DFT results

2H-WTe2 [P63/mmc]
functional: r²SCAN+rVV10
electron effective mass m*: 0.46 m_0

LaYO2Br2 [P4mm]
functional: r²SCAN+rVV10
electron effective mass m*: 0.97 m_0

dibismuth triselenide [P31c], +1% (10-10) biaxial strain
functional: r2SCAN
electron effective mass m*: 0.26 m_0
measured: unstrained Bi2Se3 (R-3m): electron mass = 0.155 m_e

thallium platinum sulfide Tl2Pt5S6 [P2_1/c]
functional: r2SCAN
electron effective mass m*: 0.89 m_0

hexagonal dilithium peroxide, (10-10) in-plane biaxial strain of -4.5%, no out-of-plane cell relaxation
functional: PBEsol
electron effective mass m*: 1.00 m_0

LiLuW2O8 [P2/c]
functional: r2SCAN
electron effective mass m*: 4.90 m_0

ScInO3 [R3c]
functional: OFR2
electron effective mass m*: 0.39 m_0

NaEuSiO4 [Pnma]
functional: r2SCAN
electron effective mass m*: 18.00 m_0